Calculated properties

Calculations on Si on P's site in CaIn2P2 (P63/mmc) (in the growth that favours it most) with r²SCAN with HSE06 band edges yield a formation energy (EF = Eg/2) of 0.30 eV.
Calculations on Mg on Al's site in CuAlCl4 (P-42c) (in the growth that favours it most) with r²SCAN with HSE06 band edges (remark: further charges may be stable) yield a formation energy (EF = Eg/2) of 0.14 eV.
With r²SCAN with HSE06 band edges, we obtain for a native oxygen interstitial (O_i) in cadmium pyroborate (P-1, no. 2) (in the growth environment that most promotes this defect) a formation energy (EF = Eg/2) of 2.14 eV.
Calculations on a tin dopant on an indium site (Sn_In) in As3GeInZn (Cm, no. 8) (in the growth environment that most promotes this defect) with r²SCAN+rVV10 with HSE06 band edges yield a formation energy (EF = Eg/2) of -0.03 eV.
Calculations on a boron dopant on an arsenic site (B_As) in zincblende gallium arsenide (F-43m, no. 216) (in the growth environment that most promotes this defect) with r²SCAN with HSE06 band edges (remark: further charges may be stable) yield a formation energy (EF = Eg/2) of 1.50 eV.
Calculations on a silicon dopant on an aluminum site (Si_Al) in AlBeLa3S7 (P6_3, no. 173) (in the growth environment that most promotes this defect) with r²SCAN with HSE06 band edges (remark: further charges may be stable) yield a formation energy (EF = Eg/2) of 1.29 eV.
With r²SCAN with HSE06 band edges, we obtain for an aluminum dopant on a silicon site (Al_Si) in wurtzite-stannite copper zinc silicon sulfide (in the growth environment that most promotes this defect) a formation energy (EF = Eg/2) of -0.15 eV.
With r²SCAN with HSE06 band edges, we obtain for the strontium vacancy (V_Sr) in α-NaFeO2-type HfN2Sr (in the growth environment that most promotes this defect) a formation energy (EF = Eg/2) of 2.12 eV.
Calculations on P on Se's site in ZrSe3 (P21/m) (site 2e at 0.04 0.25 0.83, in the growth that favours it most) with r²SCAN+rVV10 with HSE06 band edges yield a formation energy (EF = Eg/2) of 1.17 eV.
With r²SCAN with HSE06 band edges, we obtain for a lithium dopant on a zinc site (Li_Zn) in AlGaSe6Zn3 (R3, no. 146) (in the growth environment that most promotes this defect) (remark: further charges may be stable) a formation energy (EF = Eg/2) of 0.25 eV.
Calculations on In on Cd's site in CdZnSe2 (P3m1) (in the growth that favours it most) with r²SCAN+rVV10 with HSE06 band edges yield a formation energy (EF = Eg/2) of -0.29 eV.
Calculations on a phosphorus dopant on a titanium site (P_Ti) in PZT 50/50 (R3m, no. 160) (in the growth environment that most promotes this defect) with r²SCAN with HSE06 band edges (remark: further charges may be stable) yield a formation energy (EF = Eg/2) of 3.08 eV.